According to PBE, T2-phase Ta5GeB2 has a volume of 14.4 Å3/atom.